| crystal | space group | theory | result |
|---|---|---|---|
| Ba6As2PN | P21/c | r²SCAN+rVV10 | gap slope with pressure 12.1 meV/GPa; calculated gap slope with log volume -0.42 eV; calculated least direct gap slope with log volume -0.42 eV; hydrostatic bulk modulus 34.9 GPa |
| WCrInO₆ | P3̄1c, trigonal | r²SCAN+U | gap slope with pressure 0.0 meV/GPa; calculated gap slope with log volume 0.00 eV; calculated least direct gap slope with log volume 0.01 eV; log moment slope with log volume 0.12; hydrostatic bulk modulus 179 GPa |
| Li4Ba2SrAs4 | Immm | r2SCAN | gap slope with pressure -14.3 meV/GPa; calculated gap slope with log volume 0.59 eV; calculated least direct gap slope with log volume 0.38 eV; hydrostatic bulk modulus 41.1 GPa |
| RuPd₂F₈ | C2/m, monoclinic | r2SCAN | gap slope with pressure 14.1 meV/GPa; calculated gap slope with log volume -0.54 eV; calculated least direct gap slope with log volume -0.62 eV; log moment slope with log volume 0.09; hydrostatic bulk modulus 38.4 GPa |
| C₇H₅KOS | C2/c, monoclinic | r²SCAN+rVV10 | gap slope with pressure -20.8 meV/GPa; calculated gap slope with log volume 0.31 eV; calculated least direct gap slope with log volume 0.48 eV; hydrostatic bulk modulus 14.8 GPa |
| hexagonal BiRb₃ | - | r²SCAN+rVV10 | gap slope with pressure 72.6 meV/GPa; calculated gap slope with log volume -0.79 eV; calculated least direct gap slope with log volume -1.15 eV; hydrostatic bulk modulus 10.8 GPa |
| Zn2SnGeAs4 | I-4 | r2SCAN | gap slope with pressure 86.8 meV/GPa; calculated gap slope with log volume -5.72 eV; calculated least direct gap slope with log volume -5.72 eV; hydrostatic bulk modulus 65.8 GPa |
| TaFe₃Sr₃Si₂O₁₄ | P321, trigonal | r²SCAN+U | gap slope with pressure -8.0 meV/GPa; calculated gap slope with log volume 0.77 eV; calculated least direct gap slope with log volume 0.44 eV; log moment slope with log volume 0.08; hydrostatic bulk modulus 97.3 GPa |